Calculated properties

At the HSE level, GaCuAc2O6 (space group P4/mmm, No. 123) shows a max. abs. magnetic moment per Cu atom (within atomic spheres) of 0.99 Bohr magnetons.
At the r2SCANh level, MnNi3O4 (space group I4/mmm, No. 139) shows a calculated band-gap energy of 2.2 eV.
At the r²SCAN level, the (112) surface of Ti2CrGa5 (space group P4/mmm) shows a vacuum work function of 4.4 eV.
According to r²SCAN, GaBeFeV (space group F-43m, No. 216) has an interband imaginary permittivity ε″ at 3 eV of 22 and an interband imaginary permittivity ε″ at 5 eV of 9.6.
At the HSE level, Mo5Nb2Hf (space group I4/mmm, No. 139) shows a volume per atom of 16 Å³/atom.
At the r²SCAN level, Mg2TeS4 (space group Fdd2, No. 43) shows a B/G of 2.35, a longitudinal sound velocity of 4.70 km s⁻¹, a transverse elastic wave velocity vt of 2.45 km s⁻¹, an average acoustic velocity of 2.74 km s⁻¹, a Debye temperature of 293 K and a glass limit of κ_lat of 0.69 W/m·K.
According to r²SCAN, NiGa (space group P6/mmm) has a number of 3d electrons per nickel atom in filled states of 8.8, a DOS-weighted average of E − EF over occupied Ni 3d states of -2.23 eV, a number of 4s electrons per gallium atom in filled states of 1.3, a DOS-weighted average of E − EF over occupied Ga 4s states of -6.60 eV, a number of 4p electrons per gallium atom in filled states of 2.2 and a DOS-weighted average of E − EF over occupied Ga 4p states of -3.76 eV.
According to HSE, the H interstitial in GaInZn3O6 (space group R3m, No. 160) has a (+1/0) level relative to the valence band maximum of 2.77 eV and a (+1/0) level's depth below the conduction band minimum of 0.03 eV.